Y2C2Te in Cmcm was studied in r2SCAN+rVV10, where its net magnetisation per formula unit equals 0.00 Bohr magnetons.
Within PBEsol, La2AuSb4 in P-4m2 is found to have a net magnetisation per formula unit of 0.00 Bohr magnetons.